orthorhombic perovskite ScNdO3
functional: r2SCAN
cell volume V (20 atoms): 259.6 Å³

Al2CuTa (I4/mmm)
functional: PET-OMAD-S (machine-learned potential)
unit cell volume (Z = 2): 120.7 Å³

Sc2Ge2S5 (P-3m1)
functional: vdW-DF-cx
unit cell volume (Z = 1): 185.3 Å³

cryolite-type ScNa3F6
functional: PET-OMat-S (machine-learned potential)
unit cell volume: 273.5 Å³
number of atoms in the cell: 20

W2Au10ZnPd3 (Amm2)
functional: PBEsol
unit cell volume: 515.8 Å³
number of formula units Z: 2

tetragonal SrC2 (I4/mmm)
functional: PBE+D3
volume of the conventional unit cell: 112.4 Å³
number of atoms in the cell: 6
volume per atom: 18.74 Å³

Pb2Cs2Cl3I3 (P-4m2)
functional: PBEsol
unit cell volume: 425.9 Å³
number of formula units Z: 1

PtSn4S10 (C2/m)
functional: SevenNet-0+D3(BJ) (machine-learned potential)
unit cell volume (30 atoms): 641.3 Å³

Ga2AgTa (P4/mmm)
functional: HSE06
unit cell volume: 64.62 Å³
number of formula units Z: 1

InZr2N (R-3m)
functional: r²SCAN+rVV10
unit cell volume (hexagonal axes, Z = 3): 207.8 Å³

VLaI5O16 (P2_1/c)
functional: PBEsol
cell volume: 1378 Å³
number of formula units Z: 4

SrPb5Te6 (C2/m)
functional: PBEsol
unit cell volume (24 atoms): 815.6 Å³

MoO3 (Cmcm)
functional: PBEsol
volume of the unit cell (16 atoms): 225.6 Å³
volume per atom: 14.10 Å³

Ni3Co2Ti4ScLi3Ge5 (P1)
functional: r²SCAN+rVV10
volume of the unit cell: 238.3 Å³
number of atoms in the cell: 18

B1 KCl
functional: RPBE
cell volume V: 285.2 Å³
number of atoms in the cell: 8
volume per atom: 35.65 Å³

Co2ZnSi (Fm-3m)
functional: r2SCAN
volume of the conventional unit cell: 173.1 Å³
number of atoms in the cell: 16

α-quartz GeO2
functional: rigid-ion Morse (force field)
volume of the conventional unit cell (9 atoms): 149.6 Å³

MgCuCsS2 (Cmme)
functional: r2SCAN
volume of the conventional unit cell: 520.8 Å³
number of formula units Z: 4
volume per atom: 26.04 Å³

Ag2ZnGeSe3Te (Amm2)
functional: PBEsol
unit cell volume (Z = 4): 817.5 Å³

C15 NaPt2 (Fd-3m)
functional: optB88-vdW
cell volume V (Z = 8): 435.4 Å³
volume per atom: 18.14 Å³

HgZn5S4Se2 (Cm)
functional: PBEsol
unit cell volume: 507.5 Å³
number of formula units Z: 2
volume per atom: 21.15 Å³

Hg2Mg2S3Se (Cmm2)
functional: HSE06
unit-cell volume: 401.6 Å³
number of atoms in the cell: 16

Ga2CoMgSr (P4/mmm)
functional: MACE-MPA-0 (machine-learned potential)
unit cell volume: 106.4 Å³
number of atoms in the cell: 5

BeCd2SeTe2 (Imm2)
functional: optB88-vdW
unit-cell volume: 347.7 Å³
number of atoms in the cell: 12

Pb5InFe6 (Imm2)
functional: r2SCAN
cell volume: 484.7 Å³
number of formula units Z: 2

Tc (Fm-3m)
functional: PBEsol
cell volume V (4 atoms): 56.16 Å³

K2SnNb3O9 (Pmm2)
functional: r2SCAN
unit cell volume (15 atoms): 196.6 Å³

YInSc2N4 (Cmmm)
functional: r2SCAN
unit cell volume: 201.8 Å³
number of formula units Z: 2
volume per atom: 12.61 Å³

TaBa2ScO6 (Pmm2)
functional: SevenNet-0 (machine-learned potential)
volume of the conventional unit cell: 144.9 Å³
number of formula units Z: 1
volume per atom: 14.49 Å³

tetragonal Pt2Si
functional: PBEsol
volume of the unit cell (6 atoms): 91.75 Å³
volume per atom: 15.29 Å³

ZnMo3Ti4 (P4mm)
functional: PBE
unit-cell volume: 128.5 Å³
number of atoms in the cell: 8

CaPtO3 (Pnma)
functional: r2SCAN
cell volume V: 231.4 Å³
number of formula units Z: 4